Computed values

Formula	Space group	Functional	SR exact-exchange weight from optimal tuning [%]	Spread of the Wannier function used for tuning [Å²]
NaAgRe2O8	I-4	an optimally tuned hybrid (PBE-based)	41.3	0.77